CsRbP2H4 (Pm) (element: Rb) was studied in PBEsol, harmonic, where its PBEsol frequency of the lowest zone-center optical mode (imaginary shown as negative) equals 31 cm⁻¹, its GGA-PBEsol frequency of the top Gamma-point phonon excluding the LO shift equals 2260 cm⁻¹, its PBEsol-calculated frequency of the lowest-lying cell-doubling phonon (negative for an unstable mode) equals 18 cm⁻¹, its most negative imaginary-mode wavenumber calculated with the PBEsol functional (0 if none) equals 0 cm⁻¹, its maximum phonon frequency (PBEsol) equals 2264 cm⁻¹ and its average phonon frequency (PBEsol) equals 564 cm⁻¹.